Simulation summary

Calculations on Pt5In3 intermetallic [Cmmm, no. 65] with r²SCAN yield an E_above_hull of 52 meV atom⁻¹, a cohesive energy of 4.96 eV/atom, a total density of states (TDOS) at E_F of 0.31 per eV per atom, a band-structure Sommerfeld coefficient γ_band of 5.84 mJ/(mol K²), a D_calc of 16.22 g/cm³ and a DFT+SOC formation energy of -0.464 eV/atom.